| formula | theory | remark | Allen-Feldman thermal conductivity at 300 K [W/m-K] | 300 K thermal diffusivity [mm²/s] |
|---|---|---|---|---|
| amorphous Nb36Ti36Ta28 oxide | r²SCAN+rVV10 | a learned potential made the glass; this method failed its lab check; its conductivities tend to be low | 0.800 | 0.356 |
| zinc gallium oxide glass (Ga/(Zn+Ga) = 0.35) | r²SCAN+rVV10 | a learned potential made the glass; this method failed its lab check; its conductivities tend to be low | 0.781 | 0.295 |
| SiMgON glass (34.2 at.% Si, 9.6 at.% Mg, 12.4 at.% O and 43.8 at.% N) | r²SCAN+rVV10 | a learned potential made the glass; this method failed its lab check; its conductivities tend to be low | 1.29 | 0.598 |
| amorphous As26Se74 | r²SCAN+rVV10 | a learned potential made the glass; this method failed its lab check; its conductivities tend to be low | 0.145 | 0.109 |
| Te-Sb-Ge-Ga glass (28 at.% Sb, 13 at.% Ge and 6 at.% Ga, balance Te) | r²SCAN+rVV10 | a learned potential made the glass; this method failed its lab check; its conductivities tend to be low | 0.162 | 0.134 |
| aluminum silicon yttrium oxide glass (Si/(Al+Si+Y) = 0.34, Y/(Al+Si+Y) = 0.13) | r²SCAN+rVV10 | a learned potential made the glass; this method failed its lab check; its conductivities tend to be low | 1.01 | 0.470 |
| amorphous Ti69Nb19Hf12 oxide | r²SCAN+rVV10 | a learned potential made the glass; this method failed its lab check; its conductivities tend to be low | 1.03 | 0.403 |
| amorphous In54Sn25Zn21 oxide | r²SCAN+rVV10 | a learned potential made the glass; this method failed its lab check; its conductivities tend to be low | 0.800 | 0.314 |
| amorphous Si oxynitride with 25% N | r²SCAN+rVV10 | a learned potential made the glass; the cells have voids; this method failed its lab check; its conductivities tend to be low | 0.948 | 0.550 |
| Te-Ge-Se-Si glass (29 at.% Ge, 16 at.% Se and 13 at.% Si, balance Te) | r²SCAN+rVV10 | a learned potential made the glass; this method failed its lab check; its conductivities tend to be low | 0.138 | 0.112 |
| amorphous Si25Sb10As7Se58 | r²SCAN+rVV10 | a learned potential made the glass; this method failed its lab check; its conductivities tend to be low | 0.143 | 0.116 |
| Sb-Te-Ge glass (35 at.% Te and 17 at.% Ge, balance Sb) | r²SCAN+rVV10 | a learned potential made the glass; this method failed its lab check; its conductivities tend to be low | 0.158 | 0.127 |